First-principles data

1. Cd2HgSTe2 [Cm]: PET-OMAD-S (machine-learned potential) volume per atom 30.9 Å³ per atom
2. BaZn2O3 [Cmc21]: r2SCAN+rVV10 volume per atom 14.7 Å³ per atom
3. C8H5ClN4 [P-1], external pressure of 3 GPa: HSE06+D3(BJ) volume per atom 9.4 Å³ per atom
4. CsCuTe [C2/m]: r2SCAN+rVV10 volume per atom 34.2 Å³ per atom